Simulation summary

| Compound | Symmetry | System | Theory | Remark | ΔEf [eV] |
|---|---|---|---|---|---|
| HgAg2I4 | I-4, #82 | neutral silver monovacancy (site 2 of 2), 35 atoms per supercell, pure elements as reference | r2SCAN+D4 | doubtful: it includes the strain energy of another functional's geometry | 1.06 |